CoFe2Rh6Ti3 (C2/m) / PBEsol (remark: another spin order may be lower) / total magnetic moment 4.49 μB per formula unit
As2In4Se9 (P31m) / r2SCAN+rVV10 / net magnetic moment 0.00 μB per formula unit
VMoF8 (P21) / HSE06+D3 (remark: the magnetic order is undecided) / magnetic moment per formula unit 0.00 μB
Ge2LiN3 (Cmc21) / r2SCAN / magnetic moment per formula unit 0.00 μB
Ga3MnSc3Si2 (P-62m) / r2SCAN / net magnetic moment 0.00 μB/formula unit
Cu3Po4Ta (Fmm2) / r2SCAN / net moment per formula unit 0.00 μB
Bi6Cu2Mn7Sb2 (P-3m1) / r2SCAN+rVV10 / magnetic moment 27.0 μB per formula unit
BaF6V (P-1) / r2SCAN+U / magnetic moment 1.00 μB/formula unit
CoCu5O13Sc6 (P3m1) / r2SCAN+U (remark: the magnetic order is undecided) / total magnetic moment per formula unit 0.00 μB
Cr9Na2O19 (C2/m) / PBE+U (remark: another spin order may be lower) / net moment per formula unit 18.0 μB
I2O4SiSr3 (C2/c) / PBE / total spin moment 0.00 μB/formula unit
HfMgN6Zr4 (Cmmm) / r2SCAN / magnetic moment 0.00 μB per formula unit